Computed values

## film of silver(100) on Na3OCl(100)
r2SCAN+rVV10 with HSE06 band edges results
remark: this method failed a lab check: a barrier's change between two metals on one substrate
Schottky barrier to the conduction band: 1.36 eV
Schottky barrier to the valence band: 2.31 eV

## film of Nb4AlC3(0001) on BaSiN2(010)
r2SCAN+rVV10 with HSE06 band edges results
remark: this method failed a lab check: a barrier's change between two metals on one substrate
Schottky barrier to the conduction band: 3.69 eV
Schottky barrier to the valence band: 0.45 eV

## film of Mn2Au(001) on SrNiF6(11-20)
r2SCAN+rVV10 with HSE06 band edges results
remark: this method failed a lab check: a barrier's change between two metals on one substrate
Schottky barrier to the conduction band: 0.73 eV
Schottky barrier to the valence band: 3.10 eV

## monolayer GaSe on PtTe2
r2SCAN+rVV10 with HSE06 band edges results
remark: this method failed a lab check: a barrier's change between two contacts, against spectra
Schottky barrier to the conduction band: 0.998 eV
Schottky barrier to the valence band: 1.99 eV

## LaPt2–InGaAs2(001) interface
r2SCAN with HSE06 band edges results
remark: this method failed its lab check
Schottky barrier to the conduction band: -0.34 eV
Schottky barrier to the valence band: 0.86 eV

## Mo(110) on LaOBr(001) (matlockite structure)
r2SCAN+rVV10 with HSE06 band edges results
Schottky barrier to the conduction band: 1.21 eV

## chlorine interstitial at the NiGe(101)/Ge(111) interface, 1.79·10¹⁴ at./cm²
r2SCAN meta-GGA results
remark: another sort of site lies lower; the Fermi level reaches a band edge; a lone dopant may differ; an idealized interface; this method failed its lab check
electron barrier height: 0.36 eV
φ_B,p: 0.00 eV

## P6/mmm NbB2(11-20) on P3221 SiO2(10-10)
r2SCAN+rVV10 with HSE06 band edges results
remark: this method failed a lab check: a barrier's change between two metals on one substrate
Schottky barrier to the conduction band: 3.43 eV
Schottky barrier to the valence band: 4.43 eV

## ScSb on c-BN(001)
r2SCAN with HSE06 band edges results
remark: this method failed its lab check
Schottky barrier to the conduction band: 3.67 eV
Schottky barrier to the valence band: 2.11 eV

## film of palladium(100) on Bi2TeO5(100)
r2SCAN+rVV10 with HSE06 band edges results
remark: this method failed a lab check: a barrier's change between two metals on one substrate
Schottky barrier to the conduction band: 1.45 eV
Schottky barrier to the valence band: 1.63 eV

## amorphous Al0.5Ge0.5O1.5N0.17/gallium nitride stack
r2SCAN with hybrid band edges results
remark: a learned potential made the glass; this method failed a lab check: barrier for electrons
conduction band offset (Al0.5Ge0.5O1.5N0.17 minus GaN): 1.778 eV

## dicobalt silicide–aluminum nitride (000-1) interface
r2SCAN with HSE06 band edges results
remark: this method failed its lab check
Schottky barrier to the conduction band: 3.25 eV
Schottky barrier to the valence band: 2.36 eV